Simulation summary

formula  symmetry  case  method  remark  result
Fe2YGe2  I4/mmm  (103) slab, terminated by Fe over Ge  r²SCAN  -  electron work function 4.03 eV
Zr3SiO8  I-42m  oxygen-site fluorine, Wyckoff position 8i (0.19, 0.19, 0.16), at the chemical potential limit that most favours the defect  r²SCAN with HSE06 band edges  further charges may be stable  ΔEf(q = +1) with the Fermi energy at the VBM -3.71 eV; ΔEf(q = 0) with the Fermi energy at the VBM 1.09 eV
PtNiNbTa  P4mm  -  r²SCAN  -  average volume of tantalum atoms by Bader partitioning 15.0 Å^3; average volume of niobium atoms by Bader partitioning 14.7 Å^3; average volume of nickel atoms by Bader partitioning 13.1 Å^3; average volume of platinum atoms by Bader partitioning 19.5 Å^3
Ga6ZnAg3  P-3m1  -  r²SCAN  -  hyperbolic bandwidth 0.00 eV; mean imaginary part of the interband dielectric function from 800 to 2500 nm 74
CaTiO3(001)/V(110) interface  -  -  r²SCAN+rVV10  the interface didn't stay intact; this method failed a lab check: a work of adhesion's change between two substrates  W_sep 2.50 J/m^2; metal–substrate work of adhesion Wa (not exceeding 2σ_metal) 2.50 J/m^2; Young's contact angle 98 deg
SbP3O9  Cc  -  r²SCAN  -  total (electronic + ionic) dielectric constant 8.8
PbAt2  P63mc  -1.2% uniaxial deformation along [11-20]  LDA  -  lowest Γ-point phonon frequency excluding acoustic modes (imaginary reported as negative) 14.10 cm⁻¹
ordered Hf0.5Ti0.5S3  Pm  for T = 300 K  r²SCAN+rVV10  -  κ-weighted median phonon group velocity for transport along the least conductive direction 1.8 km/s; κ-weighted median phonon lifetime for transport along the least conductive direction 75 ps
ordered Cd0.75Zn0.25Se  P-43m  hydrogen in an interstitial position  DD-RSH-CAM  -  (1-/1+) thermodynamic transition level above the valence band edge 2.04 eV; (1-/1+) thermodynamic transition level below the conduction band edge 0.18 eV
PbAgLu  P-62m  (10-10) slab, terminated by a half layer of PbAgLu over Ag  r²SCAN  -  surface formation energy 1.03 J/m^2
Hf3Te2(001) grown on AgScSe2(10-12)  -  -  r²SCAN+rVV10  -  shortest nearest-neighbor distance across the interface 3.20 Å; dipole-induced potential shift at the interface -0.79 eV
V2ZrSrO8  P-3m1  -  HSE06  -  calculated bandgap energy 4.56 eV